1. ScZrIr<sub>2</sub> [C2/m, #12]: r²SCAN average DOS within approximately ±0.4 eV of the Fermi level 0.539 states/eV per atom, frequency of the highest optical mode at Γ in the computed cell 274.9 cm^-1